Computed values

BaSnS2 in P21/m / DFT (r2SCAN) / B0: 35 GPa